Computed values

Within DFT (r2SCAN), hexagonal Sc2TeSe in P-6m2 is found to have a n(Sc 3d) per atom summed over filled states of 2.0, a centroid of the occupied Sc 3d PDOS (E_F = 0) of -2.77 eV, a n(Te 5s) per atom summed over filled states of 1.7, a centroid of the occupied Te 5s PDOS (E_F = 0) of -12.83 eV, a n(Te 5p) per atom summed over filled states of 4.7 and a centroid of the occupied Te 5p PDOS (E_F = 0) of -4.46 eV. Within DFT (r2SCAN), tetragonal Ta2MoGa in P4/mmm is found to have a mean Bader charge on tantalum atoms of 0.61 e, a mean Bader charge on molybdenum atoms of -0.52 e and a mean Bader charge on gallium atoms of -0.70 e. Within r²SCAN+U+rVV10, tetragonal Cs2VBr2Cl4 in I4/mmm is found to have a V atomic magnetic moment μ(V) of 0.99 μB. Within r²SCAN+rVV10, amorphous H23N5Si72 (2.150 g/cm3) (remark: a learned potential made the glass) is found to have a minimum thermal conductivity at 300 K (Cahill-Pohl model) of 1.1 W/(m K), a Cahill–Pohl κ_min(T → ∞) of 1.3 W/(m K), a longitudinal wave velocity of 6.92 km s⁻¹ and a transverse sound speed c_T of 3.99 km s⁻¹. Within vdW-DF3-opt2, the tetragonal Ti5In2Bi (100) surface in I4/mmm (t_film = 6.3 Å) is found to have a vacuum work function of 4.26 eV. Within DFT (r2SCAN), Hf6MnSe2 in P-62m is found to have a molecular-field ordering temperature of 617 K, a T_CW of 617 K and a magnon bandwidth of 286 meV. tetragonal Ti2TaVC4 in I-4m2 (spin-orbit: if heavy) was studied in the bands' velocities (r²SCAN, with PBEsol's spin-orbit correction), where its Drude plasma energy at the r2SCAN level, with any correction for the spin-orbit interaction equals 4.84 eV. Within r²SCAN+rVV10 with HSE06 band edges, the orthorhombic ZrSi(010)/orthorhombic Ag2SiO3(001) interface (remark: this method failed a lab check: a barrier's change between two metals on one substrate) is found to have a φ_Bn of 0.31 eV and a φ_Bp of 1.71 eV. orthorhombic Pd2Se3 in Cmcm was studied in r²SCAN+rVV10, where its electron effective mass along the c axis equals 0.38 mₑ, its electron m* (∥ a) equals 0.54 mₑ and its effective electron mass in the b direction equals 1.1 mₑ. Within r²SCAN+U, monoclinic TlCuFeF6 in C2 is found to have a Cu-site μ_spin magnitude (incl. SOC) of 0.80 μB and a Fe-site μ_spin magnitude (incl. SOC) of 4.04 μB. The point defect Va_Mg⁰ in tetragonal MgAu5As in P4/mmm (28-atom supercell, elemental reference states) was studied in DFT (r2SCAN) (remark: doubtful), where its formation enthalpy equals 1.85 eV. Within HSE06+SOC, p-type carriers in rhombohedral CaZn3(CO3)4 in R32 is found to have a S (600 K, doping 1e+18 cm⁻³) of 763 μV/K, a S (600 K, doping 1e+19 cm⁻³) of 564 μV/K, a S (600 K, doping 1e+20 cm⁻³) of 368 μV/K and a S (600 K, doping 1e+21 cm⁻³) of 180 μV/K. Within PBEsol+DMFT, cubic CuAl2O4 in Fd-3m (+1% [001] uniaxial strain, lateral dimensions fixed) is found to have a maximum PM-phase persistent d-shell moment of 0.947 μB and a largest instantaneous d-shell magnetic moment of 0.975 μB. Within r²SCAN+rVV10, Sc3SbTe2 in Immm is found to have a Sc 3d contribution to N(E_F) in states per eV per Sc atom of 1.09, a Sb 5s contribution to N(E_F) in states per eV per Sb atom of 0.004, a Sb 5p contribution to N(E_F) in states per eV per Sb atom of 0.069, a Te 5s contribution to N(E_F) in states per eV per Te atom of 0.006 and a Te 5p contribution to N(E_F) in states per eV per Te atom of 0.068. tetragonal K2CdSnS4 in I-4 was studied in PET-MAD-S 1.6 (machine-learned potential), where its cell volume per atom equals 28.7 Å³ per atom. Within DFT (r2SCAN), tetragonal Ac2Pt3GaSi4 in P-4m2 is found to have an EFG tensor eigenvalue V_zz for Ac of -11.0 ×10²¹ V/m², a quadrupole asymmetry parameter for actinium of 0.62, an EFG tensor eigenvalue V_zz for Ga of -8.71 ×10²¹ V/m², a quadrupole asymmetry parameter for gallium of 0.00, a Ga NQCC (absolute value) of 36.0 MHz and a frequency of the uppermost Ga NQR line of 18.0 MHz. P-type carriers in skutterudite RhSb3 was studied in r²SCAN+SOC (remark: The undoped crystal's own electrons and holes change the coefficient by 10 μV/K or more up to 10¹⁸ per cm³ at 300 K, up to 10¹⁹ at 600 K and up to 10¹⁹ at 900 K, and the second set's often at heavier doping and lower temperature too. Those values hang on the gap, and on giving electrons and holes the same relaxation time. HSE06 gives these bands a gap of 0.09 eV), where its (PF/τ)_max (300 K) equals 0.81 ×10¹⁰ W/(m K² s), its (PF/τ)_max (600 K) equals 3.0 ×10¹⁰ W/(m K² s) and its (PF/τ)_max (900 K) equals 9.4 ×10¹⁰ W/(m K² s). Within r²SCAN+rVV10, orthorhombic KNaS in Pnma is found to have a maximum acousto-optic figure of merit M_2 for longitudinal waves of 0.47 10⁻¹⁵ s³/kg, a maximum Brillouin figure of merit n⁷p²/(ρv) of 20.3 10⁻⁹ m² s/kg, a pressure coefficient of the mean refractive index of 2.24 10⁻³ per GPa and a maximum stress-optic constant C of 8.50 per TPa. tetragonal Ba3AlS5 in I4/mcm was studied in r²SCAN+rVV10, where its DOS at the Fermi level equals 0.74 per eV per atom. Within DD-RSH-CAM, the point defect Au_i in sinoite (Si2ON2) (remark: further charges may be stable) is found to have an E_ZPL (hole capture, initial charge 0) of 4.83 eV, a lattice reorganization energy λ (h⁺ capture, initial q = 0) of 1.04 eV, a mean energy of the phonons coupled to hole capture by a centre of charge 0 of 71 meV, a lower-bound Huang-Rhys factor for capture of a hole by the defect with charge 0 of 14.7, a classical energy barrier for hole capture by multiphonon emission at charge 0 of 3.44 eV and a PL peak position for radiative hole capture by the 0 charge state of 3.79 eV. Within r²SCAN+rVV10, hexagonal WMo3Se8 in P-6m2 is found to have a mean W Bader volume of 14.2 Å3, a mean Mo Bader volume of 13.8 Å3 and a mean Se Bader volume of 24.0 Å3. Within r²SCAN+rVV10, triclinic C16H16CdN6O8 in P-1 is found to have a bulk-to-shear modulus ratio of 2.60, a speed of sound (longitudinal) of 4.45 km s⁻¹, a v_t of 2.24 km s⁻¹, an average elastic wave velocity v_m of 2.52 km s⁻¹, a Debye temperature (Θ_D) of 359 K and a κ_ph,min of 1.1 W/(m K). Within DFT-PBEsol, tetragonal Rh2AgZn3 in P4/mmm is found to have a mean density of states in a window of roughly ±0.4 eV centred on E_F of 0.311 states/eV per atom. Within DFT (r2SCAN), tetragonal YB2C2 in P4/mbm is found to have a magnetic moment per atom of 0.00 μB/atom. orthorhombic InS in Pnnm (at a temperature of 300 K) was studied in DFT (r2SCAN), where its lattice contribution to the thermal conductivity parallel to a equals 3.1 W/(m K), its κ_ph ∥ b equals 6.5 W/(m K) and its κ_L,c equals 8.8 W/(m K). orthorhombic CrSnO4 in Cmmm was studied in DFT (r2SCAN), where its Cr-site μ_spin magnitude (incl. SOC) equals 1.85 μB and its total spin mag. moment incl. SO coupling equals 2.00 μB per formula unit. monoclinic Pu2NBr3 in C2/m was studied in r²SCAN+rVV10, where its CBM effective mass equals 17.00 mₑ. Within hybrid DFT (HSE06), CrSb2F12 in P-1 is found to have a theoretical minimum direct energy gap of 2.67 eV and a theoretical band gap including spin-orbit coupling of 2.67 eV. V4SnTe8 in F-43m was studied in DFT (r2SCAN), where its mean density of states in a window of roughly ±0.4 eV centred on E_F equals 0.450 states/eV per atom, its spin polarization around the Fermi energy equals 83.98 % and its largest on-site spin moment equals 2.151 μB. The point defect Va_Ir in monoclinic IrSb2 in P2_1/c (growth conditions most conducive to defect formation) was studied in r²SCAN with HSE06 band edges, where its defect formation energy ΔH_D,q (q = +1, E_F = E_V) equals 2.33 eV, its defect formation energy ΔH_D,q (q = 0, E_F = E_V) equals 2.65 eV and its defect formation energy ΔH_D,q (q = -1, E_F = E_V) equals 3.12 eV. Within DFT (r2SCAN), the tetragonal LaPdIn5 (001) surface in P4/mmm (outermost layer 2 In, subsurface Pd) is found to have a vacuum work function of 4.20 eV. Within r²SCAN with HSE06 band edges, the point defect Hf_i in β-HfMo2O8 is found to have a full width at half maximum of the emission band at 300 K for hole capture at charge +3 of 0.51 eV.